Simulation summary

When Ga2PdRhCa (space group I-4m2) is calculated with r²SCAN, the average Bader charge of Ca is 1.44 e, the average Bader charge of Rh is -0.78 e, the average Bader charge of Pd is -0.73 e and the average Bader charge of Ga is 0.03 e. We ran r²SCAN on Sn4VHf (space group I4/mcm) and found that its average Bader charge of Hf is 1.17 e, its average Bader charge of V is 0.61 e and its average Bader charge of Sn is -0.45 e. When OsPS (space group P21/c) is calculated with r²SCAN, the average Bader charge of Os is 0.46 e, the average Bader charge of P is 0.07 e and the average Bader charge of S is -0.52 e. We ran r²SCAN on CuPt3Mg2Si4 (space group P-4m2) and found that its average Bader charge of Mg is 1.66 e, its average Bader charge of Pt is -2.17 e, its average Bader charge of Cu is -0.06 e and its average Bader charge of Si is 0.81 e. We ran r²SCAN+rVV10 on NpI2Cl5 (space group P-1) and found that its average Bader charge of Np is 2.31 e, its average Bader charge of I is 0.31 e and its average Bader charge of Cl is -0.59 e. When CeLi5Te4 (space group Immm) is calculated with r²SCAN+rVV10, the average Bader charge of Li is 0.88 e, the average Bader charge of Ce is 1.68 e and the average Bader charge of Te is -1.52 e. We ran r²SCAN+rVV10 on C12H16Br2CuN8 (space group C2/c) and found that its average Bader charge of Cu is 1.12 e, its average Bader charge of C is 0.62 e, its average Bader charge of N is -1.33 e, its average Bader charge of H is 0.22 e and its average Bader charge of Br is -0.74 e. When Sr5Si2Bi (space group I4/mcm) is calculated with r²SCAN, the average Bader charge of Sr is 1.27 e, the average Bader charge of Si is -1.93 e and the average Bader charge of Bi is -2.16 e. We ran r²SCAN+rVV10 on Tl5OCl2F (space group Cmc21) and found that its average Bader charge of Tl is 0.67 e, its average Bader charge of O is -1.18 e, its average Bader charge of Cl is -0.71 e and its average Bader charge of F is -0.78 e. When Al8Zn3Mg3 (space group Immm) is calculated with r²SCAN, the average Bader charge of Mg is 1.54 e, the average Bader charge of Zn is -0.80 e and the average Bader charge of Al is -0.28 e. When Zr3LiK3S8 (space group R-3m) is calculated with r²SCAN, the average Bader charge of K is 0.82 e, the average Bader charge of Li is 0.90 e, the average Bader charge of Zr is 2.22 e and the average Bader charge of S is -1.25 e. When Pd9SrGe2 (space group I41/amd) is calculated with r²SCAN, the average Bader charge of Sr is 1.46 e, the average Bader charge of Pd is -0.27 e and the average Bader charge of Ge is 0.47 e. We ran r²SCAN on Zn2PdTi3 (space group Pmmm) and found that its average Bader charge of Ti is 1.09 e, its average Bader charge of Pd is -1.42 e and its average Bader charge of Zn is -0.92 e. When ZnRuCoMn (space group F-43m) is calculated with r²SCAN, the average Bader charge of Mn is 0.61 e, the average Bader charge of Co is -0.09 e, the average Bader charge of Ru is -0.70 e and the average Bader charge of Zn is 0.19 e. We ran r²SCAN+rVV10 on RbH2ICl8 (space group P-1) and found that its average Bader charge of Rb is 0.90 e, its average Bader charge of H is 0.36 e, its average Bader charge of I is 1.81 e and its average Bader charge of Cl is -0.43 e. When Au6Ba2Si3 (space group P-62m) is calculated with r²SCAN, the average Bader charge of Ba is 1.34 e, the average Bader charge of Au is -0.68 e and the average Bader charge of Si is 0.47 e. We ran r²SCAN on RhScY (space group Pnma) and found that its average Bader charge of Y is 1.51 e, its average Bader charge of Sc is 1.33 e and its average Bader charge of Rh is -2.84 e. When Ir3Rh4Mg (space group C2/m) is calculated with r²SCAN, the average Bader charge of Mg is 1.63 e, the average Bader charge of Rh is -0.12 e and the average Bader charge of Ir is -0.38 e. When BiSn5 (space group P6/mmm) is calculated with r²SCAN, the average Bader charge of Sn is 0.02 e and the average Bader charge of Bi is -0.12 e. We ran r²SCAN on Ru2BaSi2 (space group I4/mmm) and found that its average Bader charge of Ba is 1.31 e, its average Bader charge of Ru is -1.00 e and its average Bader charge of Si is 0.35 e. When C13H9N3O4Se (space group P-1) is calculated with r²SCAN+rVV10, the average Bader charge of C is 0.22 e, the average Bader charge of H is 0.16 e, the average Bader charge of O is -0.86 e, the average Bader charge of N is -0.67 e and the average Bader charge of Se is 1.12 e. We ran r²SCAN on NiFe3 (space group Fm-3m) and found that its average Bader charge of Fe is 0.14 e and its average Bader charge of Ni is -0.42 e. When Pt3RhTe8 (space group C2/m) is calculated with r²SCAN+rVV10, the average Bader charge of Pt is -0.45 e, the average Bader charge of Rh is -0.20 e and the average Bader charge of Te is 0.19 e. When Ti5FeSb2 (space group I4/mcm) is calculated with r²SCAN, the average Bader charge of Ti is 1.02 e, the average Bader charge of Fe is -1.63 e and the average Bader charge of Sb is -1.73 e. We ran r²SCAN on Cu2BiYO2S2 (space group P4mm) and found that its average Bader charge of Y is 2.17 e, its average Bader charge of Bi is 1.85 e, its average Bader charge of Cu is 0.44 e, its average Bader charge of O is -1.33 e and its average Bader charge of S is -1.12 e. We ran r²SCAN on V15Al (space group Pm-3m) and found that its average Bader charge of V is 0.03 e and its average Bader charge of Al is -0.50 e. We ran r²SCAN+rVV10 on Bi2Sn2Y5 (space group Cmce) and found that its average Bader charge of Y is 1.54 e, its average Bader charge of Sn is -2.02 e and its average Bader charge of Bi is -1.84 e. When AuSrSbTe3 (space group P21/m) is calculated with r²SCAN+rVV10, the average Bader charge of Sr is 1.47 e, the average Bader charge of Au is -0.33 e, the average Bader charge of Sb is 0.73 e and the average Bader charge of Te is -0.62 e. When PaLa2Na2Se6 (space group C2/m) is calculated with r²SCAN+rVV10, the average Bader charge of Na is 0.86 e, the average Bader charge of La is 1.84 e, the average Bader charge of Pa is 2.11 e and the average Bader charge of Se is -1.25 e. When MgP8N14 (space group Cmcm) is calculated with r²SCAN, the average Bader charge of Mg is 1.77 e, the average Bader charge of P is 3.65 e and the average Bader charge of N is -2.21 e. When AlRhCl6 (space group C2) is calculated with r²SCAN+rVV10, the average Bader charge of Al is 2.46 e, the average Bader charge of Rh is 1.01 e and the average Bader charge of Cl is -0.58 e. We ran r²SCAN on Pt3CrV (space group C2/c) and found that its average Bader charge of V is 1.26 e, its average Bader charge of Cr is 0.99 e and its average Bader charge of Pt is -0.75 e.